DFT results

tetragonal NiAu (P4/nmm), (001) facet, 13.9 Å thick film / optPBE-vdW / density of states within about 0.2 eV of the Fermi level: 1.046 states/eV per atom / spin polarisation near the Fermi level: -59.69 % / largest spin moment on one atom: 0.479 μB
tetragonal Al5P2AsSb2 (I-4m2) / r²SCAN / electron effective mass: 0.34 electron masses
monoclinic Ca2CdI6 (C2/m), 2D form, 3-layer / rVV10 / cleavage energy: 0.26 J/m²
tetragonal LaOBr(001)/rock-salt MgO(100) / r2SCAN+rVV10 / work of separation: 0.290 J/m² / shortest distance across: 3.07 Å / interface dipole: -0.225 eV
orthorhombic YNiGe (Pnma), (100) facet, outermost layer Y, subsurface NiGe / r²SCAN / tensile surface stress averaged over directions: 1.4 N/m
tetragonal Li2ZnSiTe4 (I-4) / PET-OMat-S+D3(BJ) (machine-learned potential) / elastic constant C44: 20.83 GPa / Poisson's ratio (Hill average): 0.329 / longitudinal speed of sound in a polycrystal: 3.317 km/s / transverse speed of sound in a polycrystal: 1.673 km/s / elastic Debye temperature: 183.7 K
monoclinic CaMg2Al2N4 (Cm), neutral Ca antisite on the Mg site (CaMg) (4-fold site), simulation box of 27 atoms / TPSS / calculated widest gap near the Fermi level: 2.291 eV / calculated gap between filled and empty levels: 2.291 eV
YZrBi (P4/nmm) / HSE / lowest optical phonon at the zone centre (negative if imaginary): 68.45 cm⁻¹
monoclinic Ni3Sn4(001)/trigonal Ni2In3(0001) / r2SCAN+rVV10 / work of separation: 1.79 J/m² / shortest distance across: 2.42 Å / contact potential: 0.0652 eV
hexagonal AgAuGa2O4 (P-6m2), temperature: 300 K / r²SCAN / lattice thermal conductivity within one 100 nm grain (a): 14 W/(m K) / lattice thermal conductivity within one 100 nm grain (b): 14 W/(m K) / lattice thermal conductivity within one 100 nm grain (c): 9.0 W/(m K)
trigonal MgAs2O6 (P-31m) / r²SCAN / magnetic moment: 0.00 μB per atom
tetragonal La2Ir4InGa3 (P-4m2) / r²SCAN / plasma frequency: 3.72 eV / rms Fermi velocity: 5.16 ×10⁵ m/s / resistivity times mean free path: 18.9 ×10⁻¹⁶ Ω m² / lowest plasma frequency: 3.18 eV / highest plasma frequency: 3.96 eV / resistivity times mean free path along best axis: 16.4 ×10⁻¹⁶ Ω m²
tetragonal GdTeCl (P4/nmm) / r2SCAN+rVV10 / mean spins with what they induce (Gd): 7 μB
triclinic BaCaLaBiO6 (P-1) / r²SCAN / elastic constant (C11): 172 GPa / elastic constant (C12): 106 GPa / elastic constant (C13): 71.7 GPa / elastic constant (C22): 178 GPa / elastic constant (C23): 84.9 GPa / elastic constant (C33): 182 GPa
tetragonal Ni5GeAs (P4/mmm) / r²SCAN / shear modulus: 65 GPa / Young's modulus: 174 GPa
tetragonal Mg2WIr5B2 (P4/mbm) / r²SCAN / unscreened plasma energy of free electrons: 3.59 eV / least unscreened plasma energy over polarisations: 2.85 eV / lowest plasmon: 17.59 eV / sunlight absorbed by an opaque piece: 48 % / daylight through a 10 nm film: 25 % / width of hyperbolic range: 0.00 eV